Calculated properties

Crystal & Space group & Method & Net magnetic moment per formula unit [μB] \\
\hline
Co$_{22}$B$_6$Sb & Fm$\bar{3}$m, No. 225 & r²SCAN & 33.23 \\
Ni9ZnGa2 & P4/mmm & r²SCAN & 3.38 \\